Calculated properties

InBF₄ (space group #60); r2SCAN+rVV10; formation energy ΔEcp relative to the most competing phases 14 meV per atom
PrW4C4 (space group I4/m); r2SCAN; formation energy ΔEcp relative to the most competing phases 62 meV per atom; total DOS at the Fermi energy 0.47 per eV per atom
RaTiO3 (space group Cmcm); r2SCANh; formation energy ΔEcp relative to the most competing phases 22 meV per atom
AgCuCl2 (space group R3m); r2SCAN+rVV10; formation energy ΔEcp relative to the most competing phases 44 meV per atom
YIrGa₂ (space group #194); r2SCAN; formation energy ΔEcp relative to the most competing phases 49 meV per atom
NbC (space group #194); r2SCAN; formation energy ΔEcp relative to the most competing phases 113 meV per atom; total DOS at the Fermi energy 0.38 per eV per atom
Hf₃Ta₂Ir₃ (space group #193); r2SCAN; formation energy ΔEcp relative to the most competing phases 15 meV per atom; total DOS at the Fermi energy 0.83 per eV per atom
La₂GdO₄Br (space group #123); r2SCAN+rVV10; formation energy ΔEcp relative to the most competing phases 74 meV per atom
CdBeSi2O6 (space group C222); r2SCAN; formation energy ΔEcp relative to the most competing phases 74 meV per atom
NaVB₄ (space group #191); r2SCAN; formation energy ΔEcp relative to the most competing phases 44 meV per atom; total DOS at the Fermi energy 0.10 per eV per atom
Ti₂O₃S (space group #5); r2SCAN; formation energy ΔEcp relative to the most competing phases 28 meV per atom
Ti₂BeAlB (space group #38); r2SCAN; formation energy ΔEcp relative to the most competing phases 17 meV per atom
KFeI₄ (space group #125); r2SCAN+rVV10; formation energy ΔEcp relative to the most competing phases 32 meV per atom
ZnIn₂SeS₃ (space group #11); r2SCAN; formation energy ΔEcp relative to the most competing phases 3 meV per atom
Ge₂SiO₆ (space group #26); r2SCAN+rVV10; formation energy ΔEcp relative to the most competing phases 126 meV per atom
HfBeB (space group #194); r2SCAN+rVV10; formation energy ΔEcp relative to the most competing phases 6 meV per atom; total DOS at the Fermi energy 0.31 per eV per atom
LaMgIn (space group #189); r2SCAN; formation energy ΔEcp relative to the most competing phases -48 meV per atom; total DOS at the Fermi energy 0.14 per eV per atom
Li₃BN₂ (space group #12); r2SCAN+rVV10; formation energy ΔEcp relative to the most competing phases 18 meV per atom
Na₃Co₂O₅ (space group #2); r2SCAN+U; formation energy ΔEcp relative to the most competing phases 46 meV per atom
CaCdSb₂ (space group #11); r2SCAN+rVV10; formation energy ΔEcp relative to the most competing phases 19 meV per atom; total DOS at the Fermi energy 0.10 per eV per atom
LiThCuP₂ (space group #156); r2SCAN; formation energy ΔEcp relative to the most competing phases 30 meV per atom
SnGeCl₂F₂ (space group #4); r2SCAN+rVV10; formation energy ΔEcp relative to the most competing phases 15 meV per atom
Li₈O(BO₃)₂ (space group #2); r2SCAN; formation energy ΔEcp relative to the most competing phases 26 meV per atom
Nb₁₀O₂₃I₄ (space group #35); r2SCAN+rVV10; formation energy ΔEcp relative to the most competing phases 28 meV per atom; cohesive energy 6.36 eV per atom